DFT results

1. YPS (P2<sub>1</sub>/m), As incorporated on the Si sublattice, at (0.71, 0.25, 0.13), Wyckoff 2e, for the growth condition that minimizes the defect's E<sub>f</sub>: r2SCAN with HSE06 band edges energy of formation for net charge +1 with the electron chemical potential at the VBM -2.32 eV, energy of formation for net charge -1 with the electron chemical potential at the VBM 4.58 eV
2. wurtzite-stannite HgCu<sub>2</sub>SiSe<sub>4</sub>, antisite Cu on the Si sublattice, optimal growth conditions for forming the defect: r2SCAN with HSE06 band edges (remark: further charges may be stable) energy of formation for net charge -2 with the electron chemical potential at the VBM 2.46 eV, energy of formation for net charge -3 with the electron chemical potential at the VBM 3.95 eV
3. cubic zirconium oxide sulfide, N incorporated on the O sublattice, optimal growth conditions for forming the defect: r2SCAN with HSE06 band edges energy of formation for net charge +1 with the electron chemical potential at the VBM 1.92 eV, energy of formation for net charge 0 with the electron chemical potential at the VBM 1.82 eV, energy of formation for net charge -1 with the electron chemical potential at the VBM 2.62 eV
4. triclinic CaGe<sub>2</sub>O<sub>5</sub>, N incorporated on the O sublattice, 2i site, fractional coordinates 0.38, 0.23, 0.07, growth regime where this defect forms most readily: r2SCAN with HSE06 band edges energy of formation for net charge +3 with the electron chemical potential at the VBM -0.01 eV, energy of formation for net charge +2 with the electron chemical potential at the VBM 0.59 eV, energy of formation for net charge 0 with the electron chemical potential at the VBM 3.13 eV, energy of formation for net charge -1 with the electron chemical potential at the VBM 5.14 eV
5. Bi<sub>3</sub>Mg<sub>3</sub>La (R-3), antisite La on the Mg sublattice, optimal growth conditions for forming the defect: r2SCAN+rVV10 with HSE06 band edges energy of formation for net charge +1 with the electron chemical potential at the VBM 1.32 eV, energy of formation for net charge 0 with the electron chemical potential at the VBM 2.02 eV, energy of formation for net charge -1 with the electron chemical potential at the VBM 3.18 eV
6. HgCuSeBr (Pmma), vacant Cu site, host decomposition products as atomic reservoirs: r2SCAN+rVV10 with HSE06 band edges (remark: further charges may be stable) energy of formation for net charge 0 with the electron chemical potential at the VBM 0.75 eV, energy of formation for net charge -1 with the electron chemical potential at the VBM 0.93 eV
7. palmierite-type barium orthovanadate, F incorporated on the O sublattice, Wyckoff 6c, x = 0, y = 0, z = 0.33, in the chemical potential limit that most favors the defect: r2SCAN with HSE06 band edges (remark: further charges may be stable) energy of formation for net charge +1 with the electron chemical potential at the VBM -2.73 eV, energy of formation for net charge 0 with the electron chemical potential at the VBM 1.20 eV
8. aluminium tetraoxycarbide (Cmc2<sub>1</sub>), vacant O site, under growth conditions most conducive to the defect, on the 4a site at (0, 0.2, 0.84): r2SCAN with HSE06 band edges energy of formation for net charge +2 with the electron chemical potential at the VBM -2.79 eV, energy of formation for net charge +1 with the electron chemical potential at the VBM -0.85 eV, energy of formation for net charge 0 with the electron chemical potential at the VBM 1.41 eV, energy of formation for net charge -1 with the electron chemical potential at the VBM 6.51 eV, energy of formation for net charge -2 with the electron chemical potential at the VBM 12.62 eV